DFT results

GGA-PBEsol gives pseudolyonsite (Cu₃V₂O₈) (remark: not the ground state; doubtful: the moment doesn't fit the electron count, so bands are partly filled on this k-mesh) a N(E) within ~0.4 eV of EF of 0.276 states/eV per atom, an electron spin polarization in an energy window around EF of -24.56 % and a largest local magnetic moment (spin contribution) of 0.551 μ_B.
r²SCAN gives Co₄Si (space group I4/m, no. 87) a N(E) within ~0.4 eV of EF of 0.774 states/eV per atom, an electron spin polarization in an energy window around EF of -56.65 % and a largest local magnetic moment (spin contribution) of 1.682 μ_B.
r2SCAN+SOC gives C at the N position (site 1 of 4) in Hf₃Ti₄N₇ (space group R-3m, no. 166) (doped with 4.76% carbon) a N(E) within ~0.4 eV of EF of 0.352 states/eV per atom.
mBEEF gives a neutral Ir vacancy in Mg₅IrPt₄ (space group P4/mmm, no. 123) (40 atoms/cell) a N(E) within ~0.4 eV of EF of 0.301 states/eV per atom.
GGA-PBEsol gives a neutral Mg vacancy in Sr₂Mg₂SiGe (space group P4mm, no. 99) (24 atoms/cell) a N(E) within ~0.4 eV of EF of 0.351 states/eV per atom.
HSE06 gives Ni3Sn-type Ti₃In a N(E) within ~0.4 eV of EF of 0.671 states/eV per atom.
r2SCAN+SOC predicts that Ta at the Y position in tetragonal YSi₂ (doped with 5.56% tantalum) has a N(E) within ~0.4 eV of EF of 0.423 states/eV per atom.
GGA-PBEsol gives Ag₃Cd (space group Pm-3m, no. 221) a N(E) within ~0.4 eV of EF of 0.262 states/eV per atom.
GGA-PBEsol predicts that Mn at the Co position (site 1 of 2) in Ca₃Co₂O₆ (space group R-3c, no. 167) (1-in-8 replacement) has a N(E) within ~0.4 eV of EF of 0.291 states/eV per atom, an electron spin polarization in an energy window around EF of -55.07 %, a total spin moment per cell of 14 μ_B and a largest local magnetic moment (spin contribution) of 2.637 μ_B.
HSE06 gives UV2O6 (space group P-31m) (remark: doubtful) a N(E) within ~0.4 eV of EF of 0.277 states/eV per atom and an electron spin polarization in an energy window around EF of 100 %.
HSE06 predicts that ScRh₂CoB (space group P4/mmm, no. 123) has a N(E) within ~0.4 eV of EF of 0.284 states/eV per atom, an electron spin polarization in an energy window around EF of -22.69 % and a largest local magnetic moment (spin contribution) of 1.860 μ_B.
r²SCAN predicts that PdNi₄Cu₄In₃ (space group P3m1, no. 156) (at 3 GPa) has a N(E) within ~0.4 eV of EF of 0.500 states/eV per atom.
r2SCAN+rVV10 gives BaPd₆Sb₄ (space group P-6m2, no. 187) a N(E) within ~0.4 eV of EF of 0.454 states/eV per atom.
HSEsol predicts that VAu₅ (space group P2/m, no. 10) (biaxially strained by +1.5% in the (001) plane, cell otherwise fixed) has a N(E) within ~0.4 eV of EF of 0.280 states/eV per atom, a largest local magnetic moment (spin contribution) of 2.661 μ_B, a strain energy per atom of 7.387 meV per atom and a mean biaxial stress (tension positive) of 4.529 GPa.
GGA-PBEsol predicts that ZrNbCu2Si4 (space group P4mm) has a N(E) within ~0.4 eV of EF of 0.220 states/eV per atom.
HISS gives a neutral Ta vacancy in TaW₃Mo₄ (space group Pmmm, no. 47) (32 atoms/cell) a N(E) within ~0.4 eV of EF of 0.401 states/eV per atom.
v2-sregTM gives Fe2Ru9Cu (space group P4/mmm) (-1.5% biaxial strain in the (001) plane) a N(E) within ~0.4 eV of EF of 1.075 states/eV per atom, an electron spin polarization in an energy window around EF of -3.87 % and a largest local magnetic moment (spin contribution) of 1.595 μ_B.
r²SCAN gives As at the N position (site 2 of 3) in Hf₄Zr₂CN₅ (space group C2/m, no. 12) (1-in-15 replacement) a N(E) within ~0.4 eV of EF of 0.276 states/eV per atom.
GGA-PBEsol gives YScTi₄Co₂ (space group P-1, no. 2) (superlattice with a 2 + 2 repeat) a N(E) within ~0.4 eV of EF of 1.240 states/eV per atom.
r²SCAN gives Co₂P (space group I4/mmm, no. 139) (remark: doubtful) a N(E) within ~0.4 eV of EF of 0.544 states/eV per atom.
r²SCAN predicts that Cl at the P position in filled skutterudite YRu₄P₁₂ (1-in-24 replacement) has a N(E) within ~0.4 eV of EF of 0.106 states/eV per atom.
GGA-PBEsol predicts that Sb at the Mn position (site 1 of 2) in MgCuMn₃O₈ (space group C2/m, no. 12) (1-in-6 replacement) has a N(E) within ~0.4 eV of EF of 0.273 states/eV per atom, an electron spin polarization in an energy window around EF of 29.08 %, a total spin moment per cell of 13.27 μ_B and a largest local magnetic moment (spin contribution) of 3.298 μ_B.
MS2 gives Pb at the Mg position in BaMg₂Ge₂ (space group I4/mmm, no. 139) (1-in-10 replacement) a N(E) within ~0.4 eV of EF of 0.373 states/eV per atom.
r²SCAN predicts that a neutral N vacancy (site 3 of 5) in Hf₈CN₇ (space group P2/m, no. 10) (32 atoms/cell) has a N(E) within ~0.4 eV of EF of 0.247 states/eV per atom.